DFT results

EuSnF7 in P21 by r2SCAN => vibrational entropy at 50 K 23.4 J/(mol K), vibrational entropy at 100 K 74.7 J/(mol K), vibrational entropy at 200 K 169.2 J/(mol K), vibrational entropy at 298 K 240.3 J/(mol K), vibrational entropy at 600 K 383.4 J/(mol K), vibrational entropy at 1000 K 495.0 J/(mol K)
barium manganese gallium germanide BaMnGa2Ge in P4/mmm, (100)-plane biaxial strain: +2.4%, cell clamped out of plane by PBEsol+DMFT => γel 8.785 mJ/(mol K²)
cesium radium zinc fluoride Cs2RaZn3F12 in R-3m by r2SCAN => E_hull 11 meV atom⁻¹, cohesive energy Ec 3.69 eV atom⁻¹, D(EF) 0.22 per eV per atom, Sommerfeld parameter γ from the bare DOS at EF 9.4 mJ/(mol K²), ρ 5.09 g/cm3, formation enthalpy with spin-orbit coupling -2.703 eV atom⁻¹
titanium tungsten aluminum carbide TiW2AlC2 in P63/mmc, biaxially strained by -1.5% in the (0001) plane by PBEsol+DMFT => γel 6.348 mJ/(mol K²)
Rh-Ir compound Rh2Ir in I4/mmm by r2SCAN => E_hull 7 meV atom⁻¹, cohesive energy Ec 6.02 eV atom⁻¹, D(EF) 1.05 per eV per atom, Sommerfeld parameter γ from the bare DOS at EF 7.44 mJ/(mol K²), ρ 15.87 g/cm3, formation enthalpy with spin-orbit coupling -0.028 eV atom⁻¹
CaF2 (calcium fluoride) in P6/mmm by a learned potential, harmonic, on a structure that the potential relaxed and DFT didn't => upper edge divided by lower edge of the lowest-frequency gap in the phonon spectrum computed with a machine-learning force field (1 without a gap) 1, MLIP zero-point energy E_ZPE 46.4 meV atom⁻¹, harmonic lattice entropy at 298 K from ML force field phonons 73.2 J/(mol K) [measured: CaF2 (fluorite, Fm-3m): standard entropy 68.6 J/(mol K) (298.15 K)]
La2ZrRh4As3 in P-4m2 by r2SCAN => E_hull 112 meV atom⁻¹, cohesive energy Ec 5.47 eV atom⁻¹, D(EF) 0.60 per eV per atom, Sommerfeld parameter γ from the bare DOS at EF 14.1 mJ/(mol K²), ρ 8.71 g/cm3
lanthanum vanadium nitride LaVN2 in C2 by r2SCAN => E_hull 57 meV atom⁻¹, cohesive energy Ec 5.96 eV atom⁻¹, D(EF) 0.24 per eV per atom, Sommerfeld parameter γ from the bare DOS at EF 2.20 mJ/(mol K²), ρ 6.01 g/cm3